Simulation summary

| Crystal | Space group | Method | Result |
|---|---|---|---|
| RuIn$_2$BiO$_8$ | Cmmm | DFT (r2SCAN) | stiffness matrix element C$_{44}$ 43.7 GPa; stiffness matrix element C$_{55}$ 91.7 GPa; stiffness matrix element C$_{66}$ 25.8 GPa |
| Sc$_2$Se$_3$ | Fddd | DFT (r2SCAN) | pressure coefficient of the band gap dE_g/dP -65.8 meV/GPa; computed band-gap deformation potential dE_g/d ln V 3.39 eV; computed rate of change of the minimum vertical gap with the natural logarithm of volume 3.60 eV; B 51.5 GPa |